Electrons in Tl3SbS3 [R3m] was studied in HSE06 with spin–orbit coupling, where its S at carrier concentration 1e+18 cm⁻³ and T = 900 K equals -640 μV/K, its S at carrier concentration 1e+19 cm⁻³ and T = 900 K equals -442 μV/K, its S at carrier concentration 1e+20 cm⁻³ and T = 900 K equals -252 μV/K and its S at carrier concentration 1e+21 cm⁻³ and T = 900 K equals -96 μV/K.
cubic CsLi3Pb4Cl12 [Im-3, no. 204] was studied in r2SCAN+rVV10, where its E_form equals -1.67 eV per atom.